DFT results

TbPdZn (P-62m) was studied in DFT (r2SCAN), where its mean Tb Bader volume equals 17.2 Å^3, its mean Pd Bader volume equals 23.7 Å^3 and its mean Zn Bader volume equals 17.5 Å^3. rhombohedral sodium hexafluoroniobate(V) (NaNbF6) (R-3, rhombohedral) was studied in r2SCAN + spin-orbit coupling, where its r2SCAN+SOC band gap equals 6.17 eV. Within DFT (r2SCAN), orthorhombic Ba3Au4Ge4 (Immm, orthorhombic) is found to have a Fermi-level DOS projected onto Ba 5d orbitals (per eV per Ba atom) of 0.54, a Fermi-level DOS projected onto Au 5d orbitals (per eV per Au atom) of 0.13, a Fermi-level DOS projected onto Ge 4s orbitals (per eV per Ge atom) of 0.024 and a Fermi-level DOS projected onto Ge 4p orbitals (per eV per Ge atom) of 0.68. cubic Ca2Pt6B (Fm-3m, cubic) was studied in DFT (r2SCAN) (remark: metallic, and in good metals electrons carry most of the heat), where its electronic contribution to the thermal conductivity at 300 K (Wiedemann–Franz law) equals 49 W/(m K), its bulk/shear modulus ratio equals 3.35, its longitudinal acoustic velocity equals 4.04 km/s, its transverse acoustic velocity equals 1.87 km/s, its Debye sound velocity vD equals 2.10 km/s, its Debye characteristic temperature equals 249 K and its κL,min equals 0.68 W/(m K). orthorhombic Sr3Au4Al4 (Immm, orthorhombic) was studied in DFT (r2SCAN), where its ε2 at 3 eV excluding the intraband (Drude) term equals 12 and its ε2 at 5 eV excluding the intraband (Drude) term equals 5.1. Within r2SCAN with HSE06 band edges, a magnesium dopant on a scandium site in monoclinic Sr6Sc2Al4O15 (C2, monoclinic) is found to have a photoluminescence linewidth at 300 K for recombination of a conduction-band electron with the defect in charge state 0 of 0.73 eV. RbNiH3 (P63/mmc) was studied in DFT (r2SCAN), where its energy above hull (E_hull) equals 0.0 meV per atom, its cohesive energy per atom equals 2.74 eV/atom and its mass density equals 3.53 g/cm3. Within DFT (r2SCAN), trigonal YbAl2Si2O8 (P-3c1, trigonal) is found to have a CIELAB lightness L* of 33, a color coordinate a* of 0.00, a b* (CIELAB color) of -5 and a CIELAB chroma C* of 5. Within DFT-PBEsol, a (211)-oriented surface of cubic La4Pb3 (I-43d, cubic) is found to have an E_surf of 0.9 J/m^2. Within r2SCAN+rVV10, triclinic PdS6I2 (P-1, triclinic) is found to have an electron density-of-states effective mass of 1.8 m0, an effective DOS Nc (T = 300 K) of 6e+19 cm^-3, a gap to the next-higher conduction band of 1.20 eV, a valence-band hole effective mass of 1.3 m0, a valence-band density-of-states effective mass of 3.8 m0 and a VB effective density of states at 300 K of 1.8e+20 cm^-3. Within hybrid DFT (HSE06), Li2ScBO4 (I-4) is found to have a calculated energy gap of 6.5 eV. A (100)-oriented surface of orthorhombic PtAl3 (Pnma, orthorhombic) (slab thickness = 13.7 Å) was studied in HSE12s, where its average DOS within approximately ±0.2 eV of the Fermi level equals 0.295 states/eV per atom. Within MS1, tetragonal Hf2OsPdP2 (P-4m2, tetragonal) is found to have a ΔHf of -0.7 eV/atom. orthorhombic BaGa2B2O7 (Cmcm, orthorhombic) was studied in r2SCAN shifted to the HSE06 gap, where its refractive index extrapolated to infinite wavelength equals 1.71, its electronic dielectric constant equals 2.92, its refractive index n (λ = 589 nm) equals 1.73, its optical anisotropy Δn in the long-wavelength limit equals 0.064, its Δn(589 nm) equals 0.067 and its Abbe value equals 61. monoclinic V2GaAl2 (C2/c, monoclinic) was studied in DFT (r2SCAN), where its volume dependence of the magnetic moment, ∂ln m/∂ln V equals 3.80 and its bulk modulus −V(∂P/∂V) equals 107 GPa. Within DFT (r2SCAN), CaSn4 (Imma) is found to have a ΔHf of -0.2 eV/atom.